Calculated properties

[MACE-MPA-0 (machine-learned potential)] copper zinc germanium sulfide (Cu₂ZnGeS₄) (No. 40): conventional cell volume = 611.1 Å³, number of formula units Z = 4, volume per atom = 19.10 Å³
[r2SCAN] ZrHfO4 (Pmmm): cell volume V = 151.7 Å³, number of formula units Z = 2, volume per atom = 12.64 Å³
[r2SCAN] Cl2 Hf2 Li1 N2 (No. 166): unit-cell volume (hexagonal axes) = 332.6 Å³, number of formula units Z = 3
[PBEsol] Hf1 Mg1 N2 (No. 166): unit cell volume (hexagonal axes) = 132.5 Å³, number of formula units Z = 3
[PBEsol] PbH2GeO4 (I-42d): volume of the conventional unit cell = 370.2 Å³, number of formula units Z = 4
[r2SCAN] Cu4 Zn4 Zr1 (No. 139): volume of the unit cell (18 atoms) = 250.6 Å³
[r2SCAN] Al31 Ga1 N32 (No. 215): unit cell volume = 669.4 Å³, number of formula units Z = 1, volume per atom = 10.46 Å³
[HSE06] Li2MgSnSe4 (P2/m): cell volume (Z = 1) = 166.3 Å³
[LDA] Fe1 Pt3 (No. 139) (remark: not the ground state): unit cell volume = 112.0 Å³, number of formula units Z = 2
[r2SCAN+rVV10] Bi2 Nb1 O5 (No. 2): unit cell volume = 953.0 Å³, number of formula units Z = 8
[LDA] As2 Ga1 In1 (No. 8): cell volume (24 atoms) = 595.7 Å³, volume per atom = 24.82 Å³
[PBE] Pt1 Sn2 Zn1 (No. 164): cell volume (Z = 1) = 88.83 Å³, volume per atom = 22.21 Å³
[SG4] Ca1 O1 P1 Sc1 (No. 51): unit cell volume (8 atoms) = 154.1 Å³, volume per atom = 19.26 Å³
[HSE06] ZnLaYAl (F-43m): unit-cell volume = 407.9 Å³, number of formula units Z = 4
[r2SCAN+rVV10] Ga2TiS5 (P21/c): cell volume V = 691.5 Å³, number of atoms in the cell = 32
[r2SCAN+rVV10] Cs2Dy2HfS6 (C2/m): cell volume (22 atoms) = 644.6 Å³